{"compound": "ilmenite-type TiMnO3", "method": "r2SCAN+U", "remark": "with a line 82% as strong at 509 cm⁻¹", "strongest infrared line [cm⁻¹]": 289}